Simulation summary

| Compound | Symmetry | System | Method | Remark | Result |
|---|---|---|---|---|---|
| SrTe3O8 | P42/m | electrons | r2SCAN with spin–orbit coupling | - | thermoelectric power at 600 K and a carrier density of 1e+18 cm⁻³ -641 μV K⁻¹; thermoelectric power at 600 K and a carrier density of 1e+19 cm⁻³ -444 μV K⁻¹; thermoelectric power at 600 K and a carrier density of 1e+20 cm⁻³ -252 μV K⁻¹; thermoelectric power at 600 K and a carrier density of 1e+21 cm⁻³ -99 μV K⁻¹ |
| cubic perovskite CdF₃K | - | valence-band holes | r2SCAN with spin–orbit coupling | - | thermoelectric power at 600 K and a carrier density of 1e+18 cm⁻³ 754 μV K⁻¹; thermoelectric power at 600 K and a carrier density of 1e+19 cm⁻³ 556 μV K⁻¹; thermoelectric power at 600 K and a carrier density of 1e+20 cm⁻³ 357 μV K⁻¹; thermoelectric power at 600 K and a carrier density of 1e+21 cm⁻³ 160 μV K⁻¹ |
| ordered Mg₀.₅Cd₀.₅S | No. 8 | valence-band holes | r2SCAN with spin–orbit coupling | - | thermoelectric power at 600 K and a carrier density of 1e+18 cm⁻³ 706 μV K⁻¹; thermoelectric power at 600 K and a carrier density of 1e+19 cm⁻³ 508 μV K⁻¹; thermoelectric power at 600 K and a carrier density of 1e+20 cm⁻³ 316 μV K⁻¹; thermoelectric power at 600 K and a carrier density of 1e+21 cm⁻³ 153 μV K⁻¹ |
| NaAl(CO₃)(OH)₂ | No. 74 | conduction electrons | HSE06 with spin–orbit coupling | - | thermoelectric power at 600 K and a carrier density of 1e+18 cm⁻³ -514 μV K⁻¹; thermoelectric power at 600 K and a carrier density of 1e+19 cm⁻³ -318 μV K⁻¹; thermoelectric power at 600 K and a carrier density of 1e+20 cm⁻³ -144 μV K⁻¹; thermoelectric power at 600 K and a carrier density of 1e+21 cm⁻³ -54 μV K⁻¹ |
| BaCu₂S₄Si | No. 23 | conduction electrons | HSE06 with spin–orbit coupling | - | thermoelectric power at 600 K and a carrier density of 1e+18 cm⁻³ -484 μV K⁻¹; thermoelectric power at 600 K and a carrier density of 1e+19 cm⁻³ -290 μV K⁻¹; thermoelectric power at 600 K and a carrier density of 1e+20 cm⁻³ -124 μV K⁻¹; thermoelectric power at 600 K and a carrier density of 1e+21 cm⁻³ -55 μV K⁻¹ |
| MgS | R3m | electrons | HSE06 with spin–orbit coupling | - | thermoelectric power at 600 K and a carrier density of 1e+18 cm⁻³ -415 μV K⁻¹; thermoelectric power at 600 K and a carrier density of 1e+20 cm⁻³ -77 μV K⁻¹ |
| ordered Mg₀.₄Cd₀.₆Se | No. 119 | valence-band holes | HSE06 with spin–orbit coupling | - | thermoelectric power at 600 K and a carrier density of 1e+18 cm⁻³ 627 μV K⁻¹; thermoelectric power at 600 K and a carrier density of 1e+19 cm⁻³ 430 μV K⁻¹; thermoelectric power at 600 K and a carrier density of 1e+20 cm⁻³ 242 μV K⁻¹; thermoelectric power at 600 K and a carrier density of 1e+21 cm⁻³ 94 μV K⁻¹ |
| BaCuLaSSe₂ | No. 63 | conduction electrons | HSE06 with spin–orbit coupling | - | thermoelectric power at 600 K and a carrier density of 1e+18 cm⁻³ -504 μV K⁻¹; thermoelectric power at 600 K and a carrier density of 1e+19 cm⁻³ -308 μV K⁻¹; thermoelectric power at 600 K and a carrier density of 1e+20 cm⁻³ -131 μV K⁻¹ |
| ordered Sr₀.₇₅Ca₀.₂₅O | No. 221 | conduction electrons | r2SCAN with spin–orbit coupling | - | thermoelectric power at 600 K and a carrier density of 1e+18 cm⁻³ -614 μV K⁻¹; thermoelectric power at 600 K and a carrier density of 1e+19 cm⁻³ -416 μV K⁻¹; thermoelectric power at 600 K and a carrier density of 1e+20 cm⁻³ -224 μV K⁻¹; thermoelectric power at 600 K and a carrier density of 1e+21 cm⁻³ -74 μV K⁻¹ |
| PtSe | No. 131 | valence-band holes | HSE06 with spin–orbit coupling | - | thermoelectric power at 600 K and a carrier density of 1e+18 cm⁻³ 691 μV K⁻¹; thermoelectric power at 600 K and a carrier density of 1e+19 cm⁻³ 493 μV K⁻¹; thermoelectric power at 600 K and a carrier density of 1e+20 cm⁻³ 298 μV K⁻¹; thermoelectric power at 600 K and a carrier density of 1e+21 cm⁻³ 131 μV K⁻¹ |
| F₄MgSr | No. 63 | conduction electrons | HSE06 with spin–orbit coupling | - | thermoelectric power at 600 K and a carrier density of 1e+18 cm⁻³ -512 μV K⁻¹; thermoelectric power at 600 K and a carrier density of 1e+19 cm⁻³ -316 μV K⁻¹; thermoelectric power at 600 K and a carrier density of 1e+20 cm⁻³ -138 μV K⁻¹ |
| Ag₃Ge₃P₆Sn₂ | No. 217 | conduction electrons | HSE06 with spin–orbit coupling | - | thermoelectric power at 600 K and a carrier density of 1e+18 cm⁻³ -275 μV K⁻¹; thermoelectric power at 600 K and a carrier density of 1e+19 cm⁻³ -350 μV K⁻¹; thermoelectric power at 600 K and a carrier density of 1e+20 cm⁻³ -182 μV K⁻¹; thermoelectric power at 600 K and a carrier density of 1e+21 cm⁻³ -70 μV K⁻¹ |
| DyH3 | P-3c1 | electrons | r2SCAN with spin–orbit coupling | The undoped crystal's own electrons and holes change the coefficient by 10 μV/K or more up to 10¹⁹ per cm³ at 300 K, up to 10²⁰ at 600 K and up to 10²⁰ at 900 K, and the second set's often at heavier doping and lower temperature too. Those values, of which some even have their sign reversed, hang on the gap, and on giving electrons and holes the same relaxation time. r2SCAN can close a real gap. In the DFT code and without spin-orbit coupling, HSE06 gives these bands a gap of 0.22 eV | thermoelectric power at 600 K and a carrier density of 1e+18 cm⁻³ 9 μV K⁻¹; thermoelectric power at 600 K and a carrier density of 1e+19 cm⁻³ -23 μV K⁻¹; thermoelectric power at 600 K and a carrier density of 1e+20 cm⁻³ -101 μV K⁻¹ |
| FePdSb₂Zr₂ | No. 122 | valence-band holes | r2SCAN with spin–orbit coupling | The undoped crystal's own electrons and holes change the coefficient by 10 μV/K or more up to 10¹⁸ per cm³ at 600 K and up to 10¹⁹ at 900 K, and the second set's often at heavier doping and lower temperature too. Those values, of which some even have their sign reversed, hang on the gap, and on giving electrons and holes the same relaxation time. HSE06 gives these bands a gap of 1.12 eV | thermoelectric power at 600 K and a carrier density of 1e+18 cm⁻³ 767 μV K⁻¹; thermoelectric power at 600 K and a carrier density of 1e+19 cm⁻³ 595 μV K⁻¹; thermoelectric power at 600 K and a carrier density of 1e+20 cm⁻³ 397 μV K⁻¹; thermoelectric power at 600 K and a carrier density of 1e+21 cm⁻³ 205 μV K⁻¹ |
| tetragonal SrZrO3 | I4/mcm | electrons | HSE06 with spin–orbit coupling | - | thermoelectric power at 600 K and a carrier density of 1e+18 cm⁻³ -641 μV K⁻¹; thermoelectric power at 600 K and a carrier density of 1e+19 cm⁻³ -443 μV K⁻¹; thermoelectric power at 600 K and a carrier density of 1e+20 cm⁻³ -252 μV K⁻¹; thermoelectric power at 600 K and a carrier density of 1e+21 cm⁻³ -97 μV K⁻¹ |
| Ba₂GaOSb | No. 11 | valence-band holes | HSE06 with spin–orbit coupling | - | thermoelectric power at 600 K and a carrier density of 1e+18 cm⁻³ 423 μV K⁻¹; thermoelectric power at 600 K and a carrier density of 1e+19 cm⁻³ 394 μV K⁻¹; thermoelectric power at 600 K and a carrier density of 1e+20 cm⁻³ 204 μV K⁻¹; thermoelectric power at 600 K and a carrier density of 1e+21 cm⁻³ 48 μV K⁻¹ |